Calculated properties

formula & space group & system & theory & remark & result \\
\hline
Cu$_{2}$SiTe$_{4}$ & I$\bar{4}$2m & - & r2SCAN+rVV10 & - & colour CIELAB (L*) 49; colour CIELAB (a*) -6; colour CIELAB (b*) -7; colour CIELAB (C*) 9 \\
Bi$_{2}$CrO$_{6}$ & P4$_{2}$/mnm & - & r2SCAN meta-GGA & - & states at Fermi level with spin-orbit coupling 0.12 per eV per atom \\
CaSc$_{3}$ & P$\bar{6}$m2 & - & r2SCAN meta-GGA & - & field gradient Vzz (Ca) -4.96 ×10²¹ V/m²; field gradient's asymmetry (Ca) 0.00; quadrupole coupling size (Ca) 4.89 MHz; highest NQR line (Ca) 1.05 MHz \\
Ag2GeTeS2 & Imm2 & Ho on Ag's site & r2SCAN+rVV10 with HSE06 band edges & further charges may be stable; 4f levels left out & transition level above valence band (+2/0) 0.78 eV; transition level below conduction band (+2/0) 0.21 eV \\